According to r2SCAN+rVV10 with HSE06 band edges, cubic SiGe (110) on a hexagonal AgCoO₂ (101̄0) substrate has a valence-band offset (SiGe minus AgCoO₂) of 1.42 eV and a conduction-band offset (SiGe minus AgCoO₂) of -0.368 eV.
According to HSE06, CaAl₂SiO₆ in C2/c has a calculated VBM–CBM gap of 6.14 eV.
According to r2SCAN+SOC, TaMn₄Ni₁₅ in P4/mmm has a net spin magnetization of 1.12 T.
At the HSE06 level, AlTe (aluminium monotelluride) in P6₃/mmc shows a calculated Eg^dir of 2.80 eV, a density of 3.79 g/cm^3 and an E_compound − E_competing phases of 5 meV/atom.
According to EAM (force field), Ti₃Mo₁₃ in Amm2 has a cell volume per atom of 15.9 Å³/atom.
According to r2SCAN, Pd₃Ag₂Sn in Cmmm has a small-sphere absorption in water over the 400–700 nm range of 22 μm²/μm³ and a small-sphere absorption in water over the 700–1350 nm range of 4.8 μm²/μm³.
At the r2SCAN+rVV10 level, the hexagonal MoN (101̄1)/W (110) (Im3̄m) interface shows a W_sep of 5.19 J m⁻², a shortest distance across the interface of 2.01 Å and a Φ(MoN) − Φ(W) of -1.04 eV.
According to HSE06+D3(BJ), PtSSe in C2/m (-1.2% biaxial strain in the (100) plane) has a lowest optical phonon frequency at Γ (imaginary shown as negative) of 105.6 cm⁻¹.
Experimentally, K2ZrSi3O9 (P63/m) has a density of 3.15 g/cm³ (wadeite). At the r2SCAN level, K2ZrSi3O9 in P63/m shows an E above hull of 0.0 meV/atom, a cohesive energy per atom of 6.19 eV per atom and a density of 3.10 g/cm^3.
At the r2SCAN's bands fitted to HSE06's (with spin-orbit coupling) level, Sn₃GeTe₄ in R3m (temperature: 600, bands: hse06, carriers: electrons, doping: 19) shows a HSE06 band gap of the underlying bands, including spin–orbit coupling of 0.37 eV.
According to PBEsol, LiP₃O₈ in C2/m has a refractive index at a wavelength of 193 nm of 1.965, a k at 193 nm of 0.136 and a zero-frequency electronic refractive index (directional average) of 1.625.
According to r2SCAN, CrAlF6 in R-3 (remark: doubtful: it includes the strain energy of another functional's geometry) has a ΔEf of -3.45 eV per atom.
According to phonons alone in r2SCAN, at 300 K, Sc₄Zr₂Si₃B₃Se₃ in P6̄2m (spin-orbit: if heavy) has a ρph(300 K) from r2SCAN with any SOC correction of 19.65 μΩ·cm and an electronic mean free path ℓ at room temperature from r²SCAN, with any spin–orbit coupling correction included of 20.1 nm.
At the LDA level, a (001)-oriented slab of TaMo (about 11 Å thick ({110} on the underlying cubic axes), with W for the outermost Ta) shows a workfunction of 4.87 eV.
At the r2SCAN level, NbVMo₆ in Amm2 shows an ε2^inter(0.5 eV) of 49, an ε2^inter(0.75 eV) of 27, an ε2^inter(1 eV) of 37, an ε2^inter(1.25 eV) of 40, an ε2^inter(1.5 eV) of 34 and an ε2^inter(2 eV) of 28.
According to r2SCAN, InAl6P4Sb3 in Cm has a maximum zone-centre phonon frequency ω_max of the modelled cell of 428.4 cm⁻¹.